DFT results

Calculations on amorphous titanium bismuth oxide (Bi/(Ti+Bi) = 0.25) with r2SCAN+rVV10 (remark: a learned potential made the glass) yield a vibrational contribution to the entropy at 300 K of 2.39 k_B per atom and an E_ZPE of 68.6 meV/atom.

Calculations on WRu4NiAl2 in R-3m, no. 166 (+2.4% biaxial strain in the (10-10) plane, other dimensions held) with PBEsol+DMFT yield a Sommerfeld coefficient γ of 17.696 mJ/(mol K²).

Calculations on the (110) face of Ti2MoCu in Fm-3m, no. 225 (4.3 Å film) with PBEsol+DMFT yield a Sommerfeld coefficient γ of 18.312 mJ/(mol K²).

With r2SCAN+U, we obtain for CuMnOsO6 in P-31c, no. 163 an E_hull of 70 meV/atom, a DOS(EF) of 0.35 per eV per atom, a Sommerfeld constant without mass enhancement of 7.38 mJ/(mol K²), a mass per unit volume of 7.33 g/cc and an energy of formation including the spin-orbit interaction of -1.267 eV per atom.